Simulation summary

- SrGa2P2 (space group R-3m): r2SCAN meta-GGA volume 22.4 Å^3/atom
- C9H9CuIN3 (space group P-1, No. 2): r2SCAN+rVV10 ratio of bulk modulus to shear modulus 2.33, longitudinal speed of sound 3.02 km/s, shear-wave speed cs 1.58 km/s, average elastic wave velocity vm 1.76 km/s, Debye characteristic temperature 237 K, lower limit of lattice thermal conductivity 0.70 W/m·K
- CaAuAl (space group P-62m, No. 189): HISS density of states within about 0.2 eV of the Fermi energy 0.434 states/eV per atom
- BeMg3SeTeS2 (space group Cm), -0.8% uniaxial strain along [010]: r2SCAN meta-GGA wavenumber of the lowest-lying optical phonon at the Brillouin zone centre (negative if imaginary) 65.42 cm^-1, mean clamped-ion dielectric constant 4.579, directionally averaged long-wavelength refractive index 2.140
- non-crystalline GeSbTeSe (atomic ratio Ge:Sb:Te:Se = 34:16:42:8): HSE06 hybrid DFT (remark: a learned potential made the glass) calculated bandgap energy with band tails omitted 1.292 eV
- Re(0001) on BeAl2O4(100) (olivine structure): r2SCAN+rVV10 (remark: this method failed a lab check: a work of adhesion's change between two substrates) work of interfacial separation per unit area 1.67 J/m², metal–substrate work of adhesion Wa (not exceeding 2σ_metal) 1.67 J/m², θc 119 deg
- Ta7Nb6Te26 (space group Ama2): r2SCAN+rVV10 sliding barrier ΔE_slide 0.50 meV/Å², sliding barrier ΔE_slide (larger value if there are two inequivalent gaps) 0.50 meV/Å²
- Ag3VTe4 (space group P-43m, No. 215): DFT (PBEsol) formation enthalpy -0.10 eV atom⁻¹
- CsHgGeSe3 (space group C2/m, No. 12): HSE06 hybrid DFT calculated band gap Eg 2.14 eV
- CuAuSn (space group F-43m): revTPSS density of states within about 0.2 eV of the Fermi energy 0.367 states/eV per atom, average electron speed at the Fermi level 11.30 10⁵ m/s
- Ti2SnO6 (space group P-31m, No. 162), Sb_Sn: r2SCAN with HSE06 band edges (−/+) transition level above the valence band 3.03 eV, (−/+) transition level below the conduction band 0.44 eV
- Hf6C4P (space group Cmcm, No. 63): r2SCAN meta-GGA ħω_p (intraband, unscreened) 2.74 eV, smallest eigenvalue of the unscreened plasma frequency tensor 1.65 eV, lowest plasmon frequency 20.28 eV, solar absorptance of an opaque sample 51 %, visible light transmittance of a 10 nm film 31 %, spectral width of the indefinite-permittivity range 0.00 eV
- Zr4CoNiP2 (space group Pm, No. 6): r2SCAN meta-GGA P 3p PDOS per atom integrated over occupied states 3.8, band center ε_3p − EF of occupied P states -4.25 eV
- ZnMoO4·H2O (space group C2/c, No. 15): r2SCAN meta-GGA volume 12.0 Å^3/atom
- MgPdAl (space group Pbcm, No. 57): r2SCAN meta-GGA mean atoms-in-molecules (AIM) charge on Mg 1.57 e, mean atoms-in-molecules (AIM) charge on Pd -2.83 e, mean atoms-in-molecules (AIM) charge on Al 1.26 e
- BiInTe3 (space group P2_1/m, No. 11): HSE06 + spin-orbit coupling relaxation-time-normalized electrical conductivity of the undoped crystal at 300 K 0.020 ×10¹⁸ per Ω m s, relaxation-time-normalized electrical conductivity of the undoped crystal at 600 K 0.57 ×10¹⁸ per Ω m s, relaxation-time-normalized electrical conductivity of the undoped crystal at 900 K 2.0 ×10¹⁸ per Ω m s
- CrS2 (space group P-3m1): r2SCAN+rVV10 principal component of the electric field gradient at the chromium site -1.27 ×10²¹ V/m², Cr quadrupolar asymmetry parameter ηQ 0.00, unsigned quadrupole coupling constant (QCC) of Cr 4.61 MHz, frequency of the uppermost Cr NQR line 2.30 MHz, principal component of the electric field gradient at the sulfur site -1.30 ×10²¹ V/m², S quadrupolar asymmetry parameter ηQ 0.00
- SrRh6SiSb3 (space group P-6m2, No. 187): r2SCAN meta-GGA mean atoms-in-molecules (AIM) charge on Sr 1.34 e, mean atoms-in-molecules (AIM) charge on Rh -0.46 e, mean atoms-in-molecules (AIM) charge on Si 0.80 e, mean atoms-in-molecules (AIM) charge on Sb 0.21 e
- C26H22Cu3N8O10 (space group P-1, No. 2): r2SCAN+rVV10 shifted to the HSE06 gap calculated absorption edge offset above Eg 0.25 eV, lowest photon energy with direct absorption coefficient α_dir ≥ 10 μm⁻¹ 2.85 eV, α_dir(589 nm) 0.00 per μm, η_max of an ideal 0.5 μm thick solar cell (direct transitions only) 6.9 %
- Sr3Ti2O5F4 (space group I4/mmm): r2SCAN meta-GGA hull distance 53 meV per atom, cohesion energy 6.03 eV atom⁻¹, density ρ 4.87 g/cm3
- Ba4Nd2Cu2O9 (space group P-4n2, No. 118): r2SCAN meta-GGA mean-field ordering temperature excluding 4f moments 424 K, Curie–Weiss temperature excluding 4f moments -339 K, magnon bandwidth W 358 meV, spin-wave velocity vsw (maximum) 200 km/s
- PdAu2Zn2 (space group R-3m): r2SCAN meta-GGA free-carrier plasma frequency 6.9 eV, RMS Fermi speed 1.19 ×10⁶ m/s, ω_log 6.5 meV, Allen–Dynes root-mean-square phonon frequency ω2 11 meV, product λ⟨ω²⟩ of electron-phonon coupling strength and mean-square phonon energy 35 meV², phonon energy at which the cumulative electron-phonon coupling λ(ω) reaches half its total 6.4 meV
- Li2CaGeSe4 (space group I-42m, No. 121): r2SCAN meta-GGA hull distance 19 meV per atom, cohesion energy 3.64 eV atom⁻¹, density ρ 3.98 g/cm3
- Ag2MnV2Se6 (space group C2/m, No. 12): r2SCAN meta-GGA Mn atomic magnetic moment μ(Mn) 3.56 μ_B, V atomic magnetic moment μ(V) 1.82 μ_B